| Compound | Space group | Functional | Remark | Result |
|---|---|---|---|---|
| Fe5Ni3Pt2 | R-3m | PBE | another spin order may be lower | magnetic moment 17.59 μB per formula unit |
| CuFeBr2I2 | P1 | WC | - | magnetic moment 0.00 μB per formula unit |
| Eu2Cu2Cd | P4/mbm | PBE+U | another spin order may be lower | magnetic moment 14.53 μB per formula unit |
| Y3Te3S | I4132 | r2SCAN | - | net magnetic moment 0.00 μB/formula unit |
| Fe2Ga3 | P-3m1 | HSEsol | other calculations of this phase find no net moment | net magnetic moment 4.81 μB/formula unit |
| Ruddlesden–Popper Sr3V2O7 | - | HSE06 | other calculations of this phase find no net moment | magnetic moment 2.00 μB per formula unit |
| Na4CuTeO6 | C2/c | r2SCAN+U | - | net magnetic moment 1.00 μB per formula unit |
| copper thiochromite | P2/m | LDA | other calculations of this phase find no net moment | net magnetisation per formula unit 5.02 Bohr magnetons |
| TlMnScSe3 | Cmcm | r2SCAN+rVV10 | - | total magnetic moment per formula unit 0.00 μB |
| Ta2VMn3 | P63/mmc | r2SCAN | - | M_tot 0.00 μB per formula unit |
| Fe7Si2O12 | C2/c | rMS-RPBEl | - | magnetic moment per formula unit 30.00 μB |
| potassium tetrafluoromanganate(III) | P21/c | HSE06 | - | total magnetic moment 4.00 μB/formula unit |
| Ba2NdRuO6 | C2/m | r2SCAN | 4f moments left out | net magnetic moment 0.00 μB/formula unit |
| Mg7ZnSc16O32 | P-43m | r2SCAN0 | - | net magnetisation per formula unit 0.00 Bohr magnetons |
| Cd2HgMnS4 | R3m | TM | not the ground state | total magnetic moment 5.00 μB/formula unit |
| rhodium oxyhydroxide | Fdd2 | r2SCAN | - | magnetic moment 0.00 μB/formula unit |
| KLaRu2O6 | P4/mmm | PBEsol | doubtful; another spin order may be lower | total magnetic moment per formula unit 0.56 μB |
| Co7Ir | I4/mmm | TM | another spin order may be lower | magnetic moment 13.68 μB per formula unit |
| CeOs2Ir2B4 | P42 | PBE | - | magnetic moment 0.29 μB per formula unit |
| Cs2Cu3Se3 | Cm | r2SCAN+rVV10 | - | M_tot 0.00 μB per formula unit |
| TaW2B2C | Cmmm | r2SCAN | - | net moment per formula unit 0.00 μB |
| CsCl-type rhodium aluminide | - | PBEsol | - | total magnetic moment per formula unit 0.00 μB |
| Sr2PtAs2 | Cmc21 | r2SCAN | - | magnetic moment 0.00 μB per formula unit |
| MnCoNiGe | F-43m | LDA | - | total magnetic moment per formula unit 4.36 μB |
| ditungsten trinitride | P63/mmc | vdW-DF-cx | - | magnetic moment 0.00 μB per formula unit |
| BaCuNiF6 | C2 | r2SCAN | another spin order may be lower | total magnetic moment 3.00 μB per formula unit |
| BaCo2O4 | Imm2 | r2SCAN+U | - | M_tot 0.00 μB per formula unit |
| LiIO4·3H2O | P63mc | r2SCAN+rVV10 | - | total magnetic moment 0.00 μB/formula unit |
| Ba4CaSn11O16 | Pm | r2SCANh | - | total magnetic moment per formula unit 0.00 μB |
| As4OS5 | Cm | r2SCAN+D4 | - | net magnetic moment 0.00 μB per formula unit |
| LaCoSi | P4/nmm | r2SCAN+rVV10 | - | magnetic moment per formula unit 0.00 μB |
| YTi4N5 | P1 | r2SCAN | - | net magnetic moment 0.00 μB/formula unit |